With r2SCAN0, we obtain for Cu2S [#224] a volume of the unit cell (6 atoms) of 120.2 Å³. With r2SCAN+rVV10, we obtain for Bi2Mn2O3S2 [#119] a volume of the unit cell of 292.0 Å³ and a number of formula units Z of 2. With r2SCAN, we obtain for Cu3Ir4Pb2 [#164] a volume of the unit cell (9 atoms) of 139.9 Å³. With r2SCAN, we obtain for Mn2Fe5Co [#160] a volume of the unit cell (hexagonal axes, 24 atoms) of 241.1 Å³ and a volume per atom of 10.05 Å³. Calculations on Cr2CCl2 [#164] with r2SCAN yield a volume of the unit cell of 76.50 Å³ and a number of formula units Z of 1. With PBEsol, we obtain for Ag4Sn [#12] a volume of the unit cell (10 atoms) of 178.2 Å³. With PBEsol, we obtain for zircon-type YVO4 a volume of the unit cell (Z = 4) of 315.6 Å³. Calculations on MgVCrCuZnSn [#12] with r2SCAN yield a volume of the unit cell (Z = 8) of 771.4 Å³.